Calculated properties

Compound & Space group & Method & Result \\
\hline
MgCdZn3S5 & R3m & r2SCAN+D4 & cell volume (hexagonal axes) 630.9 Å³; number of atoms in the cell 30 \\
In$_{3}$Au$_{3}$GaSb & R3m & MACE-MPA-0 (machine-learned potential) & conventional cell volume (hexagonal axes) 567.8 Å³; number of atoms in the cell 24; volume per atom 23.66 Å³ \\
Ti$_{5}$HgB$_{8}$ & P$\bar{6}$m2 & r²SCAN & unit-cell volume 279.4 Å³; number of atoms in the cell 28 \\
Cs2KRbCa4Bi4 & I4mm & PET-OMat-S (machine-learned potential) & volume of the unit cell 1076 Å³; number of formula units Z 2 \\